First-principles data

r²SCAN+rVV10 gives PaTlOS₂ (P4/nmm) a magnetic moment per formula unit of 0.00 μB.

r2SCAN predicts that Co₂Mo₅Sc₄Li₂Na (P4/mmm) (remark: the magnetic order is undecided) has a net moment per formula unit of 0.66 μB.

PBE predicts that V₄YSi₂ (P4₂/mnm) has a net magnetic moment of 0.00 μB per formula unit.

r2SCAN gives ZnMoV₂ (P4/nmm) (remark: another spin order may be lower) a net magnetic moment of 1.04 μB per formula unit.

r²SCAN+rVV10 gives HfF₄ (I4/mmm) a total magnetic moment per formula unit of 0.00 μB.

r²SCAN+U predicts that W₂V₂Bi₄O₁₇ (P1) has a net magnetic moment of 0.00 μB/formula unit.

r2SCAN predicts that RhCa (Cmcm) (remark: the magnetic order is undecided) has a total spin moment of 0.00 μB/formula unit.

r²SCAN+rVV10 predicts that FrHgAmSe3 (Cmcm) has a magnetic moment per formula unit of 6.0 μB.

r²SCAN+rVV10 gives Ga₃₁NbSb₈As₂₄ (R3m) a total magnetic moment per formula unit of 0.00 μB.

r2SCAN predicts that SnPtU (P6̄2m) (remark: other calculations of this phase find no net moment) has a magnetic moment per formula unit of 2.95 μB.

HSE06 predicts that Mg₂GeSiN₄ (I4̄2m) has a net moment of 0.00 μB/formula unit.

r2SCAN gives KCoC4O4 (C2/c) a magnetic moment per formula unit of 0.00 μB.

r2SCAN gives Ti₅H₆ (Immm) a total spin moment per formula unit of 0.08 μB.

r2SCAN predicts that CoBa₄S₅ (P2₁/m) has a net magnetic moment of 0.00 μB per formula unit.

PBE+U predicts that Ni₂La₃O₇ (Cmcm) (remark: other calculations of this phase find no net moment) has a magnetic moment of 3.0 μB/formula unit.

r²SCANh gives chalcopyrite AgGaS2 (I-42d) a magnetic moment per formula unit of 0.00 μB.

PBEsol gives CuNiPt (P3m1) (remark: another spin order may be lower) a magnetic moment of 0.68 μB per formula unit.

HSEsol gives Sn₄Ca₇NaSe₁₆ (C2/m) a magnetic moment of 0.00 μB per formula unit.

r2SCAN predicts that double perovskite MoFeBa₂O₆ (Fm3̄m) has a M_tot per f.u. of 4.0 μB.

PW91 predicts that NiPtCo₂ (Cmmm) (remark: another spin order may be lower) has a net magnetic moment of 4.44 μB per formula unit.

r²SCAN+U predicts that Ti9O17 (P-1) has a magnetic moment of 0.00 μB per formula unit.

r²SCAN+U gives HfGeVO₆ (P2/c) a net moment per formula unit of 0.00 μB.

r2SCAN predicts that U2Rh2Sn (P4/mbm) (remark: other calculations of this phase find no net moment) has a total spin moment of 4.03 μB per formula unit.

r2SCAN gives PdZrGe (P6̄2m) a magnetic moment of 0.00 μB per formula unit.

PBE gives calcite-type MnCO₃ a total spin moment of 0.00 μB/formula unit.

r2SCAN gives SnBa₃Te₄ (Pmm2) a total spin moment per formula unit of 0.00 μB.

PBEsol gives orthorhombic RhSrO₃ a magnetic moment of 0.00 μB/formula unit.

r2SCAN predicts that RuMn₂Hf₃ (Cmmm) has a total spin moment of 2.09 μB/formula unit.

r²SCAN+rVV10 predicts that ZrPdF₈ (Cm) (remark: the magnetic order is undecided) has a net moment of 0.00 μB/formula unit.

r²SCAN+rVV10 predicts that In₂GdNaBr₆ (C2) has a magnetic moment of 7.0 μB per formula unit.

rVV10 gives L12 AlZr₃ a total magnetic moment of 0.00 μB per formula unit.

revPBE gives gamma′-Fe₄N (Pm3̄m) a magnetic moment per formula unit of 10.13 μB.